Compound, Symmetry, Theory, Reflectivity (450 nm) [%], Reflectivity (550 nm) [%], Reflectivity (633 nm) [%], Reflectivity (650 nm) [%]
tetragonal Pt6CuSb, "P4/mmm, #123", r²SCAN, 64, 65, 67, 67
tetragonal CaRh2Al2, "P4/mbm, #127", r²SCAN, 42, 48, 54, 55
orthorhombic Ti6WAl5, "Cmmm, #65", r²SCAN, 53, 55, 56, 56
monoclinic Sc8OsAg2, "C2/m, #12", r²SCAN, 47, 48, 46, 46
triclinic Cu7GaAl4, "P-1, #2", r²SCAN, 65, 62, 59, 59
FrZn2F6, P-31m, r²SCAN, 2, 15, 12, 11
tetragonal SrAg9Zn2, "I41/amd, #141", r²SCAN, 84, 88, 89, 89
orthorhombic Nb12AlSn3, "Pmmm, #47", r²SCAN, 55, 56, 57, 56